According to r²SCAN+U, IrCu2Cs2O6 in R-3m has an O 2p PDOS per atom integrated over occupied states of 5.0 and an occupied O 2p band center relative to the Fermi level of -3.41 eV.

At the r²SCAN+U level, Ba2YFe3O8 in P4/mmm shows a Ba 5p PDOS per atom integrated over occupied states of 5.9, a normalized first moment of the occupied Ba 5p projected density of states about the VBM of -11.44 eV, an Y 4d PDOS per atom integrated over occupied states of 1.2, a normalized first moment of the occupied Y 4d projected density of states about the VBM of -4.21 eV, a Fe 3d PDOS per atom integrated over occupied states of 5.7 and a normalized first moment of the occupied Fe 3d projected density of states about the VBM of -6.19 eV.

At the DFT-r2SCAN level, SnIr4La2Sb3 in P-4m2 shows a Sb 5p PDOS per atom integrated over occupied states of 3.3 and an occupied Sb 5p band center relative to the Fermi level of -4.43 eV.

According to r²SCAN+rVV10, AgTeF5 in Pnma has a F 2p PDOS per atom integrated over occupied states of 5.6 and a normalized first moment of the occupied F 2p projected density of states about the VBM of -4.06 eV.

According to DFT-r2SCAN, Y6SbP4 in Cmcm has an Y 4d PDOS per atom integrated over occupied states of 2.0, a Sb 5s PDOS per atom integrated over occupied states of 1.5, an occupied Sb 5s band center relative to the Fermi level of -9.74 eV, a Sb 5p PDOS per atom integrated over occupied states of 3.9, an occupied Sb 5p band center relative to the Fermi level of -2.92 eV and a P 3p PDOS per atom integrated over occupied states of 4.0.

According to DFT-r2SCAN, Li2AuCd2 in C2/m has an Au 5d PDOS per atom integrated over occupied states of 9.8, an occupied Au 5d band center relative to the Fermi level of -4.66 eV, a Cd 4d PDOS per atom integrated over occupied states of 10 and an occupied Cd 4d band center relative to the Fermi level of -9.14 eV.

At the DFT-r2SCAN level, Sc5PdPt2 in Pbam shows a Sc 3d PDOS per atom integrated over occupied states of 1.8, an occupied Sc 3d band center relative to the Fermi level of -2.10 eV, a Pd 4d PDOS per atom integrated over occupied states of 9.3, an occupied Pd 4d band center relative to the Fermi level of -4.07 eV, a Pt 5d PDOS per atom integrated over occupied states of 9.0 and an occupied Pt 5d band center relative to the Fermi level of -3.69 eV.

According to DFT-r2SCAN, In6Pt5La7Ge3 in P-6 has a Ge 4p PDOS per atom integrated over occupied states of 2.9 and an occupied Ge 4p band center relative to the Fermi level of -2.39 eV.